r²SCAN+rVV10 run on Y2TbNa3Te6 in C2/m, #12 finished: unit-cell volume (24 atoms) = 747.1 Å³, volume per atom = 31.13 Å³
r²SCAN+rVV10 run on Be4MgSe4S in R3m, #160 finished: unit-cell volume (hexagonal axes, 30 atoms) = 543.3 Å³, volume per atom = 18.11 Å³
r2SCAN meta-GGA run on polonium dioxide (PoO2) in Fm-3m, #225 finished: unit-cell volume = 162.1 Å³, number of atoms in the cell = 12
DFT (PBEsol) run on ZnSrTeO5 in C2/c, #15 finished: unit-cell volume (Z = 4) = 434.9 Å³
r²SCAN+rVV10 run on Cr2TiTe4 in C2/m finished: unit-cell volume (Z = 2) = 349.0 Å³
PET-OMat-S (machine-learned potential) run on ordered Cd0.25Zn0.75Te in Pmm2, #25 finished: unit-cell volume (8 atoms) = 249.0 Å³
r2SCAN meta-GGA run on CuRhZn4 in I4/mmm, #139 finished: unit-cell volume (12 atoms) = 193.5 Å³, volume per atom = 16.12 Å³
PET-OMat-S (machine-learned potential) run on zirconium germanate (ZrGeO4) in P-4m2, #115 finished: unit-cell volume (6 atoms) = 66.27 Å³, volume per atom = 11.04 Å³